{"compound": "Hg₇Se₆Te", "space_group": "R3m, rhombohedral", "method": "MACE-MPA-0 (machine-learned potential)", "remark": "without LO-TO splitting", "highest Γ-point phonon frequency [cm⁻¹]": 158}
{"compound": "Tl₂LiMnH₆ (thallium lithium manganese hydride)", "space_group": "P-3m1, trigonal", "system": "external pressure of 4 GPa", "method": "r²SCAN", "highest spin magnetic moment among all atomic sites [μB]": 1.655, "μ_orb of the most magnetic element [μB]": -0.018}
{"compound": "BaHfN₂ (barium hafnium nitride)", "space_group": "P4/nmm, tetragonal", "system": "Hᵢ center", "method": "HSE06", "transition level ε(1+/1-) measured from the VBM [eV]": 2.01, "transition level ε(1+/1-) measured down from the CBM [eV]": 0.28}
{"compound": "Pd2Pt2CoNi", "space_group": "P21/m", "system": "2 + 2 superlattice", "method": "r²SCAN", "magnetic moment per atom [μ_B/atom]": 0.75}
{"compound": "ThZr2Se3S3", "space_group": "C2/m", "method": "r2SCAN+rVV10", "calculated density [g/cm^3]": 5.46, "crystal binding energy relative to isolated atoms [eV per atom]": 5.72}
{"compound": "Ga₂Mg₂S₃Te₂", "space_group": "P-3m1, trigonal", "method": "r2SCAN and r2SCAN+rVV10", "highest polar longitudinal optical phonon frequency [cm⁻¹]": 445}
{"compound": "Ca₄Mn₇O₂₄Sr₄Ti", "space_group": "Cm, monoclinic", "method": "r2SCAN+U", "average Bader volume of Sr [Å^3]": 14.3, "average Bader volume of Ca [Å^3]": 11.3, "average Bader volume of Mn [Å^3]": 6.5, "average Bader volume of Ti [Å^3]": 6.5, "average Bader volume of O [Å^3]": 11.5}
{"compound": "BaCu2O2", "space_group": "I41/amd", "method": "r²SCAN", "average on-site harmonic force constant for barium [N/m]": 81, "average on-site harmonic force constant for copper [N/m]": 180, "average on-site harmonic force constant for oxygen [N/m]": 183}
{"compound": "AgRhS2", "space_group": "R-3m", "system": "electrons", "method": "HSE06 + spin-orbit coupling", "Seebeck coefficient S at T = 600 K and doping concentration 1e+18 cm⁻³ [μV K⁻¹]": -601, "Seebeck coefficient S at T = 600 K and doping concentration 1e+19 cm⁻³ [μV K⁻¹]": -403, "Seebeck coefficient S at T = 600 K and doping concentration 1e+20 cm⁻³ [μV K⁻¹]": -213, "Seebeck coefficient S at T = 600 K and doping concentration 1e+21 cm⁻³ [μV K⁻¹]": -77}
{"compound": "FePdPt₂O₆ (iron palladium platinum oxide)", "space_group": "Cmmm, orthorhombic", "method": "r2SCAN+U", "average on-site harmonic force constant for iron [N/m]": 104, "average on-site harmonic force constant for palladium [N/m]": 403, "average on-site harmonic force constant for platinum [N/m]": 661, "average on-site harmonic force constant for oxygen [N/m]": 278}
{"compound": "LiAlTe₂ (lithium aluminum telluride)", "space_group": "P-3m1, trigonal", "method": "LDA", "ΔH_f [eV per atom]": -0.66}
{"compound": "CdMg₂Se₂Te₂Zn", "space_group": "Pmm2, orthorhombic", "method": "r2SCAN+D3(BJ)-ATM", "ΔH_f [eV per atom]": -0.93}
{"compound": "CaScAgSn", "space_group": "F-43m", "method": "r²SCAN", "C11 [GPa]": 89.8, "C12 [GPa]": 47.2, "C44 [GPa]": 37.8}
{"compound": "C₂HfN₄", "space_group": "Pbcn, orthorhombic", "system": "electrons as charge carriers", "method": "HSE06 + spin-orbit coupling", "Seebeck coefficient S at T = 900 K and doping concentration 1e+18 cm⁻³ [μV K⁻¹]": -724, "Seebeck coefficient S at T = 900 K and doping concentration 1e+19 cm⁻³ [μV K⁻¹]": -526, "Seebeck coefficient S at T = 900 K and doping concentration 1e+20 cm⁻³ [μV K⁻¹]": -332, "Seebeck coefficient S at T = 900 K and doping concentration 1e+21 cm⁻³ [μV K⁻¹]": -162}
{"compound": "ScCr₆Ge₆ (scandium chromium germanide)", "space_group": "P6/mmm, hexagonal", "method": "HISS", "electronic DOS in a window of about ±0.4 eV centered on the Fermi energy [states/eV per atom]": 0.354}
{"compound": "CuAu-ordered InGaP2", "space_group": "P-4m2", "system": "P 2p3/2 core level", "method": "HSE06", "E_B referred to the valence-band maximum (VBM) [eV]": 127.89}